Simulation summary

GaScP2 (P4/mmm) | MACE-MPA-0 (machine-learned potential) | volume of the conventional unit cell: 73.43 Å³ | number of atoms in the cell: 4 | volume per atom: 18.36 Å³
CaCo₂Ga₃ (Cmcm) | r2SCAN | unit-cell volume (Z = 4): 393.1 Å³
CaSn₄ (I4/mmm) | PBEsol+D3 | unit cell volume (10 atoms): 289.3 Å³
CoFeSb (P4/nmm) | PET-OMat-S (machine-learned potential) | conventional cell volume: 91.84 Å³ | number of formula units Z: 2
rutile GeO₂ | rigid-ion Morse (force field) | volume of the unit cell: 56.42 Å³ | number of formula units Z: 2
NaS₂Ti (P-3m1) | revTPSS | conventional cell volume: 71.97 Å³ | number of atoms in the cell: 4
Cs2PtSb2 (Cmcm) | revTPSS | volume of the conventional unit cell: 786.7 Å³ | number of formula units Z: 4 | volume per atom: 39.34 Å³
As₄MgSi₂Zn (I-4) | HSE06 | unit cell volume: 360.8 Å³ | number of formula units Z: 2
In₃N₄Sc (P-43m) | PET-MAD-S 1.6 (machine-learned potential) | cell volume V: 123.2 Å³ | number of formula units Z: 1 | volume per atom: 15.41 Å³
AlSeZr (P4/nmm) | r2SCAN | unit cell volume (6 atoms): 119.3 Å³
CdSnSb2 (I-42d) | PET-MAD-S 1.6 (machine-learned potential) | cell volume (Z = 4): 558.1 Å³ | volume per atom: 34.88 Å³
AlGeTa₄ (I422) | HSE06 | unit cell volume (Z = 2): 201.9 Å³